Calculated properties

1. Pt3IrSi4 [No. 6]: LDA cell volume V 115.3 Å³, number of atoms in the cell 8
2. Cu4Ag2NiCo [No. 6]: PET-OMat-S (machine-learned potential) cell volume V 105.5 Å³, number of atoms in the cell 8, volume per atom 13.19 Å³
3. graphite (carbon) [No. 194]: r²SCAN+D4 volume of the unit cell 35.20 Å³, number of atoms in the cell 4
4. Rh6Ir4Pt [C2/m]: r2SCAN unit-cell volume 308.7 Å³, number of atoms in the cell 22
5. TiTaC2 [P4/mmm]: PBE volume of the unit cell (4 atoms) 42.92 Å³
6. CsTiSe2 [C2/c]: r²SCAN+rVV10 conventional cell volume (Z = 4) 549.8 Å³
7. Cu2Au8Zn3 [Cmmm]: r2SCAN volume of the unit cell 449.8 Å³, number of formula units Z 2
8. CsInI3 [Pnma]: r²SCAN+rVV10 unit cell volume 879.2 Å³, number of formula units Z 4, volume per atom 43.96 Å³
9. NaNb3Bi2 [P4/mmm]: r2SCAN conventional cell volume (Z = 1) 136.3 Å³, volume per atom 22.72 Å³
10. Ti3Co2NiSi3 [P3m1]: PBEsol unit cell volume (Z = 1) 126.9 Å³, volume per atom 14.10 Å³
11. PdNi2 [Fmmm]: PET-OMat-S (machine-learned potential) cell volume 148.7 Å³, number of atoms in the cell 12, volume per atom 12.39 Å³
12. Cu4PbBaO4 [No. 119]: r2SCAN unit cell volume 315.4 Å³, number of formula units Z 2, volume per atom 15.77 Å³
13. ZrHfSe6 [No. 6]: rev-vdW-DF2 unit cell volume 188.6 Å³, number of atoms in the cell 8
14. NbHf2TaSi4 [No. 47]: PET-OMat-S (machine-learned potential) unit cell volume 134.6 Å³, number of formula units Z 1
15. AlCuCa [No. 187]: PET-OMat-S (machine-learned potential) (remark: doubtful: it relaxed to a cell whose proportions differ from the given one's by over 8%) unit cell volume 63.25 Å³, number of atoms in the cell 3, volume per atom 21.08 Å³
16. AlVCo [No. 107]: MACE-MPA-0 (machine-learned potential) volume of the conventional unit cell 74.63 Å³, number of atoms in the cell 6
17. scandium disilicide (ScSi2) [No. 191]: LDA conventional cell volume 48.11 Å³, number of atoms in the cell 3
18. Ti4CN3 [No. 166]: r2SCAN volume of the unit cell (hexagonal axes, Z = 3) 231.1 Å³, volume per atom 9.630 Å³
19. PbSr3O4 [No. 38]: r²SCAN+rVV10+SOC unit-cell volume (16 atoms) 274.6 Å³
20. SnAg4Au [No. 12]: PBEsol unit cell volume (Z = 2) 212.1 Å³
21. GaInTi2 [No. 123]: rVV10 unit-cell volume 70.65 Å³, number of atoms in the cell 4
22. UBa2Cs2Se6 [No. 12]: r²SCAN+rVV10 unit cell volume (22 atoms) 875.4 Å³, volume per atom 39.79 Å³
23. Al2Ga3As4P [No. 160]: GFN1-xTB (tight binding) unit-cell volume (hexagonal axes) 682.7 Å³, number of formula units Z 3
24. zincblende titanium(IV) carbide [No. 216]: SCAN unit cell volume (Z = 4) 104.5 Å³